Computed values

With HSE06+SOC, we obtain for ZrSe5 (#63) a undoped Seebeck coefficient (c, 300 K) of 89 μV/K, a undoped Seebeck coefficient (c, 600 K) of 65 μV/K and a undoped Seebeck coefficient (c, 900 K) of 45 μV/K.

Calculations on Ag2AuPS4 (#42) with r2SCAN+SOC yield a undoped Seebeck coefficient (900 K) of -569 μV/K.

Calculations on In4Te3 (Pnnm) with HSE06+SOC yield a undoped Seebeck coefficient (c, 300 K) of -386 μV/K, a undoped Seebeck coefficient (c, 600 K) of -147 μV/K and a undoped Seebeck coefficient (c, 900 K) of -64 μV/K.

With HSE06+SOC, we obtain for Ag2HgSiSe2S2 (#42) a undoped Seebeck coefficient (600 K) of -599 μV/K and a undoped Seebeck coefficient (900 K) of -412 μV/K.